When Y3RhPtIn3Ge in P-6 is calculated with r²SCAN, the calculated Eg is 0.00 eV.